Computed values

Calculations on an YGaxSc1−xO3 (x = 0.25)/LaAlxY1−xO3 (x = 0.5) heterostructure on a (001) SrTiO3 substrate with a dielectric-dependent hybrid + SOC yield a hole barrier from the first layer into the second of 0.0385 eV, a calculated first layer's gap of 6.86 eV and a calculated second layer's gap of 6.82 eV.
Calculations on an InxAl1−xAs (x = 0.125)/Ge heterostructure on a (110) In0.125Al0.875As substrate with HSE06 + SOC yield a hole barrier from the first layer into the second of -1.163 eV, a calculated first layer's gap of 1.951 eV and a calculated second layer's gap of 0.492 eV.
Calculations on a KTaO3/LaAlxGa1−xO3 (x = 0.5) heterostructure on a (001) LaGaO3 substrate with a dielectric-dependent hybrid + SOC yield a hole barrier from the first layer into the second of -0.238 eV, a calculated first layer's gap of 3.861 eV and a calculated second layer's gap of 5.663 eV.